First-principles data

YNi3Ga2 (space group Cmmm, no. 65) by r2SCAN -> energy above the hull (EAH) 33 meV atom⁻¹, E_coh per atom 4.49 eV per atom, Fermi-level density of states 0.72 per eV per atom, unrenormalised electronic heat capacity coefficient 10.14 mJ/(mol K²), ρ 7.69 g/cm³
La2RuAu (space group P4/mmm, no. 123) by r2SCAN -> energy above the hull (EAH) 64 meV atom⁻¹, E_coh per atom 4.91 eV per atom, Fermi-level density of states 0.76 per eV per atom, unrenormalised electronic heat capacity coefficient 7.20 mJ/(mol K²), ρ 9.74 g/cm³, ΔH_f (incl. SOC) -0.516 eV per atom
Y4Co2InGe4 (space group C2/m, no. 12) by r2SCAN -> energy above the hull (EAH) 0.0 meV atom⁻¹, E_coh per atom 4.76 eV per atom, Fermi-level density of states 0.31 per eV per atom, unrenormalised electronic heat capacity coefficient 7.9 mJ/(mol K²), ρ 6.67 g/cm³
TaS3 (space group C2/m, no. 12) by r²SCAN+rVV10 -> energy above the hull (EAH) 0.0 meV atom⁻¹, E_coh per atom 5.36 eV per atom, Fermi-level density of states 0.10 per eV per atom, unrenormalised electronic heat capacity coefficient 0.96 mJ/(mol K²), ρ 5.86 g/cm³, ΔH_f (incl. SOC) -0.957 eV per atom [measured: TaS3 (phase not stated): density 5.959 g/cm³ (x-ray)]
TiSnTe3 (space group Pnma, no. 62) by r²SCAN+rVV10 -> energy above the hull (EAH) 40 meV atom⁻¹, E_coh per atom 3.75 eV per atom, Fermi-level density of states 0.11 per eV per atom, unrenormalised electronic heat capacity coefficient 1.30 mJ/(mol K²), ρ 6.02 g/cm³, ΔH_f (incl. SOC) -0.566 eV per atom
Ca2Pt4CuSb3 (space group P-4m2, no. 115) by r2SCAN -> energy above the hull (EAH) 63 meV atom⁻¹, E_coh per atom 4.58 eV per atom, Fermi-level density of states 0.39 per eV per atom, unrenormalised electronic heat capacity coefficient 9.2 mJ/(mol K²), ρ 10.09 g/cm³, ΔH_f (incl. SOC) -0.706 eV per atom
Au5Al (space group Cmmm, no. 65) by r2SCAN -> energy above the hull (EAH) 43 meV atom⁻¹, E_coh per atom 3.58 eV per atom, Fermi-level density of states 0.27 per eV per atom, unrenormalised electronic heat capacity coefficient 3.90 mJ/(mol K²), ρ 16.46 g/cm³, ΔH_f (incl. SOC) -0.145 eV per atom
Ba2In7Si (space group P-4m2, no. 115) by r2SCAN -> energy above the hull (EAH) 64 meV atom⁻¹, E_coh per atom 2.97 eV per atom, Fermi-level density of states 0.24 per eV per atom, unrenormalised electronic heat capacity coefficient 5.6 mJ/(mol K²), ρ 6.25 g/cm³
Pt2AgZn (space group P4/mmm) by r2SCAN -> energy above the hull (EAH) 18 meV atom⁻¹, E_coh per atom 4.26 eV per atom, Fermi-level density of states 0.30 per eV per atom, unrenormalised electronic heat capacity coefficient 2.88 mJ/(mol K²), ρ 15.43 g/cm³, ΔH_f (incl. SOC) -0.308 eV per atom
Zr3Ru2Zn (space group P4/mmm, no. 123) by r2SCAN -> energy above the hull (EAH) 12 meV atom⁻¹, E_coh per atom 5.76 eV per atom, Fermi-level density of states 0.23 per eV per atom, unrenormalised electronic heat capacity coefficient 3.18 mJ/(mol K²), ρ 8.48 g/cm³
Y4Sb3Se (space group Cmmm, no. 65) by r²SCAN+rVV10 -> energy above the hull (EAH) 5 meV atom⁻¹, E_coh per atom 5.14 eV per atom, Fermi-level density of states 0.23 per eV per atom, unrenormalised electronic heat capacity coefficient 4.40 mJ/(mol K²), ρ 5.90 g/cm³, ΔH_f (incl. SOC) -1.578 eV per atom
ThCoSi3 (space group I4mm, no. 107) by r2SCAN -> energy above the hull (EAH) 0.0 meV atom⁻¹, E_coh per atom 5.57 eV per atom, Fermi-level density of states 0.31 per eV per atom, unrenormalised electronic heat capacity coefficient 3.60 mJ/(mol K²), ρ 7.63 g/cm³, ΔH_f (incl. SOC) -0.634 eV per atom